Q: What does r2SCAN give for tetragonal AgCd<sub>2</sub>GaSe<sub>4</sub> in I-42m?
A: The volume of the conventional unit cell (Z = 2) is 429.4 Å³.

Task: estimate the optB88-vdW result for monoclinic ZrPtS<sub>2</sub>Se<sub>2</sub> in P2/m.
Answer: volume of the conventional unit cell (Z = 1) 137.0 Å³ and volume per atom 22.84 Å³

Task: estimate the r2SCAN result for Mg6Al2N in Fm-3m.
Answer: volume of the conventional unit cell (Z = 4) 650.1 Å³

Task: estimate the BEEF-vdW result for trigonal Pt<sub>5</sub>Se<sub>6</sub>Te<sub>4</sub> in P3m1.
Answer: volume of the conventional unit cell 357.2 Å³ and number of formula units Z 1

Task: estimate the r2SCAN-L result for tetragonal PtNi<sub>2</sub>Cu<sub>2</sub>Al<sub>5</sub> in P4mm.
Answer: volume of the conventional unit cell 128.1 Å³ and number of atoms in the cell 10

Task: estimate the HSE06 result for CdB in R-3m.
Answer: volume of the conventional unit cell (hexagonal axes, Z = 6) 163.0 Å³

Q: What does r2SCAN give for monoclinic Mg<sub>2</sub>Pd<sub>2</sub>Al<sub>3</sub> in C2/m?
A: The volume of the conventional unit cell is 239.3 Å³ and the number of atoms in the cell is 14.

Q: What does HSE06 give for monoclinic Ca<sub>2</sub>AlGeAs in P2<sub>1</sub>/m?
A: The volume of the conventional unit cell (10 atoms) is 247.4 Å³.

Task: estimate the PBE result for stannite Cu<sub>2</sub>CdSnTe<sub>4</sub>.
Answer: volume of the conventional unit cell (Z = 2) 509.9 Å³

Q: What does PBE give for rhombohedral lutetium orthoaluminate in R-3c?
A: The volume of the conventional unit cell (hexagonal axes) is 305.5 Å³ and the number of atoms in the cell is 30.

Q: What does PBEsol give for monoclinic carbon dioxide in C2?
A: The volume of the conventional unit cell (24 atoms) is 220.7 Å³ and the volume per atom is 9.196 Å³.

Task: estimate the PBEsol result for tetragonal lanthanum carbide.
Answer: volume of the conventional unit cell (Z = 2) 98.75 Å³ and volume per atom 16.46 Å³